DFT results

SrNi₂Ge [P6₃/mmc] was studied in r2SCAN, for the best-conducting or the mean polarisation (remark: above a zero of ε1 at 2.28 eV that is too damped to count), where its lowest plasmon energy (best-conducting or mean polarization) equals 12.35 eV.
RbK₃Mg₂Sb₂ [P4mm] was studied in r2SCAN, for the best-conducting or the mean polarisation (remark: above a zero of ε1 at 0.32 eV that is too damped to count), where its lowest plasmon energy (best-conducting or mean polarization) equals 1.16 eV.
Within r2SCAN, for the best-conducting or the mean polarisation, Bi₇Ga₂O₁₁ [Aem2] (wavelength: 555, thickness: 200) is found to have a lowest plasmon energy (best-conducting or mean polarization) of 1.02 eV.
ScCu₂ [I4/mmm] was studied in r2SCAN, for the best-conducting or the mean polarisation (remark: above a zero of ε1 at 0.98 eV that is too damped to count), where its lowest plasmon energy (best-conducting or mean polarization) equals 12.83 eV.
C₁₇H₅₀Br [P1] was studied in r2SCAN, for the best-conducting or the mean polarisation (remark: above a zero of ε1 at 0.69 eV that is too damped to count), where its lowest plasmon energy (best-conducting or mean polarization) equals 2.39 eV.
Within r2SCAN, for the best-conducting or the mean polarisation, ω-RuCu₂Al₇ (remark: above a zero of ε1 at 1.19 eV that is too damped to count) is found to have a lowest plasmon energy (best-conducting or mean polarization) of 17.39 eV.
Within r2SCAN, for the best-conducting or the mean polarisation, TaRu₃ [P6̄m2] (remark: above a zero of ε1 at 1.13 eV that is too damped to count) is found to have a lowest plasmon energy (best-conducting or mean polarization) of 11.13 eV.
MgTi₃N₄ [Cmmm] was studied in r2SCAN, for the best-conducting or the mean polarisation (remark: above a zero of ε1 at 1.88 eV that is too damped to count), where its lowest plasmon energy (best-conducting or mean polarization) equals 11.71 eV.
Ta3Si2 [P4/mbm] was studied in r2SCAN+rVV10, for the best-conducting or the mean polarisation (remark: above a zero of ε1 at 1.38 eV that is too damped to count), where its lowest plasmon energy (best-conducting or mean polarization) equals 21.16 eV.
Hf₃GaO [Cmcm] (wavelength: 555, thickness: 200) was studied in PBEsol, for the best-conducting or the mean polarisation (remark: above a zero of ε1 at 1.47 eV that is too damped to count), where its lowest plasmon energy (best-conducting or mean polarization) equals 17.89 eV.